{"compound": "LaAu2Zn2B", "space_group": "P4/mmm", "method": "r2SCAN meta-GGA", "cell volume (6 atoms) [Å³]": 108.9}
{"compound": "elpasolite K2NaAlF6", "method": "r2SCAN meta-GGA", "cell volume (Z = 4) [Å³]": 525.1, "volume per atom [Å³]": 13.13}
{"compound": "CaAuC4", "space_group": "Pmma, #51", "method": "r2SCAN meta-GGA", "cell volume (12 atoms) [Å³]": 167.4}
{"compound": "AuCd", "space_group": "P-6m2, #187", "method": "DFT (PBEsol)", "cell volume [Å³]": 36.65, "number of atoms in the cell": 2}
{"compound": "Na2CdGe", "space_group": "P63/mmc", "method": "r2SCAN meta-GGA", "cell volume [Å³]": 204.2, "number of atoms in the cell": 8, "volume per atom [Å³]": 25.52}
{"compound": "NaBa3N", "space_group": "P6_3/mmc, #194", "method": "r2SCAN+rVV10", "cell volume [Å³]": 428.3, "number of formula units Z": 2}
{"compound": "Pb2SeTe", "space_group": "P3m1", "method": "revPBE", "cell volume (4 atoms) [Å³]": 169.9}
{"compound": "Nb6V5Ni", "space_group": "Immm, #71", "method": "DFT (PBEsol)", "cell volume (24 atoms) [Å³]": 361.3}
{"compound": "Mn2BeAl", "space_group": "F-43m", "method": "r2SCAN meta-GGA", "cell volume (16 atoms) [Å³]": 198.9}
{"compound": "Ti2TaWN2", "space_group": "P4mm", "method": "revPBE", "cell volume [Å³]": 75.48, "number of formula units Z": 1}
{"compound": "AgCuPdSn", "space_group": "F-43m, #216", "method": "DFT-LDA", "cell volume [Å³]": 247.2, "number of formula units Z": 4}
{"compound": "Mg2Hg2STe3", "space_group": "R3m", "method": "DFT (PBEsol)", "cell volume (hexagonal axes, 24 atoms) [Å³]": 753.7}